First-principles data

formula & symmetry & method & single-layer total magnetization [μB per formula unit] & monolayer thickness between outermost atomic centers [Å] & layer strain upon isolation from the bulk [%] & stacking period per layer in the parent crystal [Å] & shortest interlayer contact distance d$_{min}$ [Å] \\
\hline
UNI & P4/nmm & r²SCAN+rVV10 & 2 & 6.25 & 0.0 & 9.42 & 4.22 \\
Nb$_2$CrS$_6$ & C2/m & r²SCAN+rVV10 & 2.5 & 2.96 & 0.0 & 6.00 & 3.61 \\